DFT results

r²SCAN gives Ca2Fe3O8 in No. 2 a density of 4.15 g/cm^3, a ΔE vs. competing phases of 4 meV/atom and an E_coh of 5.22 eV/atom.
r²SCAN gives LiLuPd2 in No. 123 a density of 9.80 g/cm^3, an E_coh of 4.26 eV/atom and a total DOS at the Fermi energy of 0.225 per eV per atom.
r²SCAN gives AgAl3Te5 in No. 9 a density of 4.82 g/cm^3 and an E_coh of 3.28 eV/atom.
r2SCAN+rVV10 predicts that RaPtF6 in No. 166 has a density of 7.32 g/cm^3, a ΔE vs. competing phases of -227 meV/atom and an E_coh of 4.32 eV/atom.
r2SCAN+rVV10 gives CsTlF2 in R-3m a density of 6.63 g/cm^3, a ΔE vs. competing phases of 45 meV/atom and an E_coh of 3.59 eV/atom.
r²SCAN gives Mn2CuBe3 in No. 194 a density of 5.46 g/cm^3, an E_coh of 3.81 eV/atom and a total DOS at the Fermi energy of 0.26 per eV per atom.
r2SCAN+U gives TlNiF4 in No. 88 a density of 5.46 g/cm^3 and a ΔE vs. competing phases of 320 meV/atom.
r²SCAN gives KY2CuS4 in Cmcm a density of 3.73 g/cm^3, a ΔE vs. competing phases of -23 meV/atom and an E_coh of 5.03 eV/atom.